First-principles data

Task: estimate the r2SCAN+rVV10 result for NaInS2 (Cm).
Answer: conventional cell volume (Z = 10) 824.8 Å³

Task: estimate the r2SCAN+D3(BJ) result for C26H26S2 (P-1).
Answer: conventional cell volume (Z = 1) 490.8 Å³ and volume per atom 9.089 Å³

Task: estimate the DFT (LDA) result for ZrCu2Zn (Fm-3m).
Answer: conventional cell volume 221.8 Å³ and number of atoms in the cell 16

Task: estimate the AM05 result for Hf3ZrCN2 (I4mm).
Answer: conventional cell volume (14 atoms) 186.9 Å³

Q: What does MACE-MPA-0+D3(BJ) (machine-learned potential) give for BaSrHf2O6 (R3m)?
A: The conventional cell volume (hexagonal axes) is 429.3 Å³ and the number of formula units Z is 3.

Task: estimate the DFT-r2SCAN result for NbCoB (Pnma).
Answer: conventional cell volume (12 atoms) 130.2 Å³

Q: What does Buckingham (force field) give for brookite titanium dioxide (Pbca)?
A: The conventional cell volume is 253.6 Å³ and the number of formula units Z is 8.

Task: estimate the r2SCANh result for BiRhHf16Ti6O48 (Cmmm).
Answer: conventional cell volume (144 atoms) 1715 Å³

Task: estimate the HSE06+D3(BJ) result for AsSe5F (P1).
Answer: conventional cell volume 171.3 Å³ and number of atoms in the cell 7

Task: estimate the DFT-r2SCAN result for PbHgF4 (R-3m).
Answer: conventional cell volume (hexagonal axes, 18 atoms) 282.1 Å³ and volume per atom 15.67 Å³

Q: What does DFT-PBEsol give for MgZn3O4 (Cm)?
A: The conventional cell volume is 189.7 Å³ and the number of formula units Z is 2.

Q: What does r2SCAN+rVV10 give for Ba2RhPt3Bi4 (P-4m2)?
A: The conventional cell volume (Z = 1) is 257.7 Å³.

Task: estimate the r2SCAN+U result for BiMnTiO5 (Pbam).
Answer: conventional cell volume (32 atoms) 392.6 Å³

Q: What does r2SCAN+rVV10 give for GeBi3SbTe7 (P3m1)?
A: The conventional cell volume (12 atoms) is 396.2 Å³ and the volume per atom is 33.01 Å³.

Q: What does DFT-r2SCAN give for ScFeCoSi2 (I-4m2)?
A: The conventional cell volume is 135.5 Å³ and the number of atoms in the cell is 10.

Q: What does r2SCAN+rVV10 give for C8H4O4Sn (C2)?
A: The conventional cell volume is 751.4 Å³, the number of formula units Z is 4 and the volume per atom is 11.05 Å³.